crystal	symmetry	functional	cell volume (hexagonal axes, Z = 3) [Å³]	volume per atom [Å³]
TaHf2C2	R-3m	r²SCAN	210.9	14.06